Simulation summary

- tetragonal Ta<sub>2</sub>NbRu (#123): DFT-r2SCAN reflectance (450 nm) 53 %, reflectance (550 nm) 56 %, reflectance (633 nm) 59 %, reflectance (650 nm) 59 %
- Ba2MgIr2Ga (Ibam): DFT-r2SCAN interband ε2 (0.5 eV) 48, interband ε2 (0.75 eV) 24, interband ε2 (1 eV) 21, interband ε2 (1.25 eV) 20, interband ε2 (1.5 eV) 21, interband ε2 (2 eV) 19
- rhombohedral MgMnIn<sub>4</sub>Se<sub>8</sub> (#160): r2SCAN+rVV10 rms displacement along one axis at 298 K (Mg) 0.122 Å, rms displacement along one axis at 298 K (Mn) 0.136 Å, rms displacement along one axis at 298 K (In) 0.126 Å, rms displacement along one axis at 298 K (Se) 0.114 Å
- tetragonal Ba<sub>3</sub>Hf<sub>2</sub>O<sub>7</sub> (#139): DFT-r2SCAN field gradient Vzz (Hf) -2.84 ×10²¹ V/m², field gradient's asymmetry (Hf) 0.00, quadrupole coupling size (Hf) 232 MHz, highest NQR line (Hf) 49.7 MHz
- monoclinic GaV<sub>3</sub>O<sub>9</sub> (#15): DD-r2SCANH with spin-orbit coupling excess of the least direct gap over the band gap by DD-r2SCANH 0.04 eV
- LiZn2Ge (Fm-3m), (111) surface: DFT-r2SCAN surface energy 0.48 J/m2
- Y₂FeCoGe₂C (#8): DFT-r2SCAN bulk modulus 108 GPa
- KInS2 (R3m), on the lattice of TlInS2: TPSSh theoretical smallest direct gap 2.887 eV